Simulation summary

r2SCAN with HSE06 band edges gives the Ta₃Sn–4H-SiC(0001) interface (remark: this method failed its lab check) a Φ_Bn of 0.78 eV and a Φ_Bp of 2.36 eV.

r2SCAN+rVV10 predicts that K6HgO2 [P-31m] has an absorptive part of the interband relative permittivity at 3 eV of 1.4 and an absorptive part of the interband relative permittivity at 5 eV of 2.2.

r2SCAN gives Hf₃TaC₂As₂ [P3m1] a C11 of 311 GPa, a C12 of 110 GPa, a C13 of 138 GPa, a C33 of 357 GPa, a C44 of 168 GPa and a C14 of -1.4 GPa.

r2SCAN+rVV10 predicts that Ba₂BiFeSe₅ [Pnma] has an average electron effective mass of 3.90 m_e.

r2SCAN+rVV10 with HSE06 band edges predicts that a lithium substitutional on cadmium in Mg₂CdSe₃ [Cc] (in the growth that favours it most) (remark: further charges may be stable) has a defect formation energy of the +1 charge state for E_F at the valence band edge of 1.17 eV, a defect formation energy of the 0 charge state for E_F at the valence band edge of 1.05 eV and a defect formation energy of the -1 charge state for E_F at the valence band edge of 1.85 eV.

r2SCAN predicts that hexagonal gadolinium indate (at 600 K) has a median free path of the heat carriers of 56 nm, a median phonon group velocity (heat-carrying modes) of 2.8 km s⁻¹ and a median relaxation time of heat-carrying phonons of 15 ps.

PBEsol+DMFT at 600 K predicts that cubic perovskite strontium manganite has a magnetic-ion character at the poorer band edge in DMFT, set to 0 if gapless or if a wide band determines the gap of 61 %.

r2SCAN gives Ba6Os2ON6 [R-3] a number of interstitial electrons per formula unit of 0.30.

r2SCAN+rVV10 predicts that C₁₄H₁₅N₅S [P-1] has a hole effective mass m_h* at 27° to the [01−1] axis of 1.1 m_e, a hole effective mass m_h* at 5° to the [111] axis of 2.7 m_e and a hole effective mass m_h* at 17° to the [10−1] axis of 6.8 m_e.

HSE06 predicts that InLiO2 [P63/mmc] (on the lattice of YLiO2) has a mean distance to the closest neighbouring atom of 1.925 angstrom and an average distance from the In site to its 6 nearest neighbors of 2.263 angstrom.

r2SCAN predicts that SrMgPt₂Ga₂ [P-3m1] has an absorption cross section per particle volume (C_abs/V) for a small sphere immersed in water, 400 to 700 nm of 27 μm²/μm³ and an absorption cross section per particle volume (C_abs/V) for a small sphere immersed in water, 700 to 1350 nm of 4.0 μm²/μm³.

r2SCAN predicts that a neutral vacancy on the tantalum sublattice in Ta₂Cr₂C₃ [C2/m] (Ta-rich) has an unrelaxed formation energy E_f of 5.16 eV and a total magnetic moment change ΔM of 0.7 Bohr magnetons.